{"formula": "tetragonal BeCN₂", "sg": "I4̄m2", "case": "+3% biaxial strain in the (001) plane", "xc": "TM", "strain energy E_s [meV per atom]": 10.04, "avg. in-plane stress (+ = tension) [GPa]": 5.346}
{"formula": "hexagonal Ge₃Mn₅", "sg": "P6₃/mcm", "case": "at 600 K", "xc": "r2SCAN meta-GGA", "median mean free path of heat carriers [nm]": 4.4, "median group speed of heat-conducting phonon modes [km/s]": 2.4, "median relaxation time of heat-carrying phonons [ps]": 2.2}
{"formula": "orthorhombic GaLaOSe₂", "sg": "Pca2₁", "xc": "r2SCAN meta-GGA", "DOS effective mass m_d* of the conduction band [mₑ]": 1.6, "conduction-band effective DOS at 300 K [cm^-3]": 5.1e+19, "energy separation to the next conduction band [eV]": 0.37, "effective mass of a hole (m*_h) [mₑ]": 1.0, "hole DOS mass m_dh [mₑ]": 1.2, "valence band effective density of states N_v at 300 K [cm^-3]": 3.3e+19}
{"formula": "pyrite-type RuSe₂(100)/cubic CdS(110) heterojunction, coincidence cell 2", "xc": "r2SCAN+rVV10 with HSE06 band edges", "hole barrier from the film into the substrate [eV]": 0.396, "electron barrier from the substrate into the film [eV]": -0.488}